Simulation summary

Task: estimate the r²SCAN result for the tantalum tungsten nitride TaWN (#129).
Answer: unit cell volume 74.52 Å³, number of formula units Z 2 and volume per atom 12.42 Å³

Q: What does RPBE give for the Li-Ag-Cd compound LiAg2Cd (#225)?
A: The unit cell volume (Z = 4) is 301.6 Å³ and the volume per atom is 18.85 Å³.

Task: estimate the MACE-MPA-0 (machine-learned potential) result for the iron palladium nickel boride Fe2PdNiB4 (#6).
Answer: unit cell volume (Z = 1) 68.05 Å³ and volume per atom 8.506 Å³

Q: What does PBEsol give for the Au-Ag-In-Sn compound Au3Ag2In2Sn3 (#6)?
A: The unit cell volume (Z = 1) is 219.9 Å³ and the volume per atom is 21.99 Å³.